Simulation summary

With DFT-r2SCAN, we obtain for Na$_3$Ca$_2$OsO$_6$ [No. 12] an energy above the ground-state hull of 0.0 meV per atom, a cohesive energy of 4.87 eV per atom, a calculated density of 4.78 g/cm3 and an energy of formation including the spin-orbit interaction of -2.158 eV per atom.

With r²SCAN+U+rVV10, we obtain for Rb3LiCo2Br8 [P-3m1] an energy above the ground-state hull of 34 meV per atom and a calculated density of 3.75 g/cm3.